First-principles data

At the r2SCAN level, B2 Li2 Se5 (C2/c, No. 15) shows an average LO phonon energy of 40 meV.